First-principles data

OsGe2 (space group C2/m) by DFT (r2SCAN) => calculated density 11.81 g/cm3, energy above the lowest-energy combination of other phases -12 meV atom⁻¹, cohesive energy (E_coh) 5.32 eV atom⁻¹, density of states at the Fermi energy 0.09 per eV per atom [expt.: density 11.9 g/cm³ (monoclinic, X-ray density)]
TiAs2S6 (space group R3) by HSE06+D3 => calculated density 2.945 g/cm3, mean nearest-neighbour distance 2.192 angstrom, lattice parameter along the a axis 6.189 angstrom, c 19.89 angstrom, average distance from As to its 4 nearest neighbors 2.208 angstrom
amorphous iron-boron alloy (86 at.% Fe and 14 at.% B) by DFT (r2SCAN) (remark: a learned potential made the glass) => mass density (ρ) 7.448 g/cm3, mean number of nearest neighbours 12.385, mean nearest-neighbour bond distance 2.507 angstrom, ΔE_f 0.069 eV atom⁻¹
Tl₂Ba₂GeSe₅ (space group I4/mcm, tetragonal) by DFT (r2SCAN) => calculated density 6.20 g/cm3, energy above the lowest-energy combination of other phases 67 meV atom⁻¹, cohesive energy (E_coh) 3.66 eV atom⁻¹
Bi₃MoO₇ (space group C2, monoclinic) by r2SCAN+U => calculated density 8.49 g/cm3
CaInSe2 (space group P4/mmm) by DFT (r2SCAN) => calculated density 5.017 g/cm3, mean nearest-neighbour distance 2.939 angstrom, lattice parameter along the a axis 4.156 angstrom, c 5.996 angstrom, mean In-site bond distance (CN = 6) 2.958 angstrom
amorphous antimony-tellurium-sulfur (53 at.% Sb, 28 at.% Te and 19 at.% S) by r2SCAN+rVV10 (remark: a learned potential made the glass) => mass density (ρ) 5.479 g/cm3, Young's modulus 22.898 GPa, mean number of nearest neighbours 2.660, mean nearest-neighbour bond distance 2.783 angstrom, ΔE_f -0.025 eV atom⁻¹
Na₆Sr₁₈PbRu₅O₃₆ (space group P3̄, trigonal) by DFT (r2SCAN) => calculated density 5.31 g/cm3, energy above the lowest-energy combination of other phases 7 meV atom⁻¹, cohesive energy (E_coh) 5.04 eV atom⁻¹, density of states at the Fermi energy 0.25 per eV per atom